DFT results

Q: What does HSE06 hybrid DFT give for FeRu3Si4 in No. 146?
A: The theoretical bandgap is 0.51 eV.

Q: What does HSE06 hybrid DFT give for a (010) slab of Al2Si2O7 (roughly 12 angstroms thick, using the ordered phase's crystallographic axes)?
A: The theoretical bandgap is 6.43 eV.

Q: What does r2SCANh give for BiSO3F in No. 11?
A: The theoretical bandgap is 4.38 eV.

Task: estimate the r2SCAN meta-GGA result for silver fluorosulfate (AgSO3F) in No. 4.
Answer: theoretical bandgap 2.94 eV